Q: What does r2SCAN+D3(BJ) give for GaB5N4P2 [Amm2]?
A: The unit-cell volume is 291.2 Å³, the number of formula units Z is 2 and the volume per atom is 12.13 Å³.

Task: estimate the r2SCAN result for intermetallic SrPd5Au7 [Imm2].
Answer: unit cell volume 471.1 Å³, number of formula units Z 2 and volume per atom 18.12 Å³

Task: estimate the AM05 result for Ge2LuO7Y [C2].
Answer: volume of the unit cell 305.6 Å³ and number of atoms in the cell 22

Q: What does PBEsol give for AuAgZn2 [Fm-3m]?
A: The cell volume is 243.1 Å³ and the number of atoms in the cell is 16.

Q: What does PBEsol give for AuCl (aurous chloride) [P63mc]?
A: The cell volume V is 87.30 Å³ and the number of atoms in the cell is 4.

Q: What does PET-OMat-S (machine-learned potential) give for the strontium titanium oxide Sr3Ti2O6 [I4/mmm]?
A: The volume of the unit cell is 314.8 Å³, the number of atoms in the cell is 22 and the volume per atom is 14.31 Å³.

Q: What does PBE give for InGa2N2As [I-4m2]?
A: The volume of the unit cell is 201.5 Å³, the number of atoms in the cell is 12 and the volume per atom is 16.79 Å³.

Task: estimate the r2SCAN result for ordered Mg0.25Zn0.75Pd [P4/mmm].
Answer: unit-cell volume 114.3 Å³, number of atoms in the cell 8 and volume per atom 14.29 Å³

Task: estimate the r2SCAN result for CaSnO3 (calcium metastannate) [P4/mbm].
Answer: unit cell volume 126.2 Å³ and number of formula units Z 2

Task: estimate the EAM (force field) result for intermetallic TiPdNi4 [F-43m].
Answer: volume of the unit cell (24 atoms) 305.2 Å³

Q: What does r2SCAN give for the praseodymium rhenium nitride Pr3Re2N6 [I4/mmm]?
A: The conventional cell volume is 305.4 Å³, the number of formula units Z is 2 and the volume per atom is 13.88 Å³.

Task: estimate the r2SCAN result for the calcium zinc fluoride CaZnF4 [I41/a].
Answer: unit cell volume 303.6 Å³, number of atoms in the cell 24 and volume per atom 12.65 Å³

Task: estimate the r2SCAN result for the strontium cadmium sulfide Sr3CdS4 [Pmmm].
Answer: cell volume V 206.2 Å³, number of atoms in the cell 8 and volume per atom 25.77 Å³

Q: What does AM05 give for C4CsN3 [P-1]?
A: The volume of the unit cell is 402.2 Å³ and the number of formula units Z is 2.

Task: estimate the r2SCAN+U result for the titanium vanadium oxide Ti2VO5 [Cmcm].
Answer: unit cell volume (Z = 8) 742.4 Å³

Q: What does r2SCAN give for the hafnium platinum oxide HfPtO4 [I41md]?
A: The volume of the conventional unit cell is 283.1 Å³ and the number of atoms in the cell is 24.

Task: estimate the PBEsol result for intermetallic Ti2PtPd [Cmmm].
Answer: volume of the unit cell 119.5 Å³ and number of atoms in the cell 8

Q: What does LDA give for Ge2N4Si [Pm]?
A: The conventional cell volume (Z = 2) is 161.2 Å³.

Task: estimate the r2SCAN result for intermetallic Mg2Rh3Bi [P-3m1].
Answer: unit cell volume 96.00 Å³ and number of atoms in the cell 6

Task: estimate the HSE12 result for PSc2Se [Pmmn].
Answer: unit-cell volume (Z = 2) 155.0 Å³

Task: estimate the rVV10 result for C24H14N2O2S2 [P21/c].
Answer: volume of the unit cell 873.4 Å³ and number of atoms in the cell 88

Task: estimate the MACE-MPA-0 (machine-learned potential) result for the scandium lanthanum carbide Sc3LaC [Pm-3m].
Answer: unit cell volume 108.6 Å³ and number of atoms in the cell 5

Q: What does r2SCAN give for intermetallic MgPt [Pm-3m]?
A: The volume of the conventional unit cell is 30.86 Å³ and the number of atoms in the cell is 2.

Q: What does rVV10 give for BrHIY [R3m]?
A: The conventional cell volume (hexagonal axes, Z = 3) is 295.7 Å³ and the volume per atom is 24.64 Å³.